First-principles data

| Compound | Space group | Functional | Result |
|---|---|---|---|
| ScAl2Si | I-4m2 | TPSS | volume of the conventional unit cell 130.4 Å³; number of atoms in the cell 8 |
| rhombohedral scandium niobium phosphide ScNbP2 | R3m, #160 | MACE-MPA-0 (machine-learned potential) | conventional cell volume (hexagonal axes, 12 atoms) 204.6 Å³ |
| trigonal AlGa3NAs3 | P3m1, #156 | PBEsol | unit cell volume 158.6 Å³; number of formula units Z 1; volume per atom 19.82 Å³ |
| Ta3Te2 | I4/mmm | rev-vdW-DF2 | conventional cell volume 224.3 Å³; number of atoms in the cell 10; volume per atom 22.43 Å³ |
| orthorhombic HInO2 | Pmn21, #31 | MACE-MPA-0 (machine-learned potential) | cell volume 83.56 Å³; number of formula units Z 2 |
| sulvanite-type copper tantalum sulfide | P-43m, #215 | r2SCAN+rVV10 | unit-cell volume 161.7 Å³; number of atoms in the cell 8 |
| monoclinic barium copper nickel fluoride BaCuNiF6 | C2, #5 | SevenNet-0 (machine-learned potential) | conventional cell volume (Z = 2) 284.7 Å³; volume per atom 15.82 Å³ |
| rhombohedral niobium tin germanide Nb12SnGe3 | R-3c, #167 | r2SCAN | unit cell volume (hexagonal axes) 1676 Å³; number of formula units Z 6; volume per atom 17.46 Å³ |
| Ti2IrO6 | P42/mnm | r2SCANh | volume of the conventional unit cell 188.5 Å³; number of atoms in the cell 18; volume per atom 10.47 Å³ |
| tetragonal Sr-Mg-Ag compound SrMg2Ag4 | I4/mmm, #139 | r2SCAN+rVV10 | unit-cell volume (14 atoms) 292.9 Å³; volume per atom 20.92 Å³ |
| tetragonal Ca-Ni-Ga compound CaNi4Ga8 | I4/mmm, #139 | r2SCAN | conventional cell volume 369.7 Å³; number of atoms in the cell 26; volume per atom 14.22 Å³ |
| willemite-II silicon nitride | - | MACE-MPA-0+D3(BJ) (machine-learned potential) | volume of the unit cell 268.2 Å³; number of formula units Z 4; volume per atom 9.579 Å³ |